{"formula": "fergusonite SmNbO₄", "xc": "a search for hops corrected in HSE06 (with a learned potential, which alone relaxed some or all structures)", "remark": "here with no correction for the supercell's size", "migration barrier for O by vacancies along the easiest path, by HSE06 [eV]": 0.71}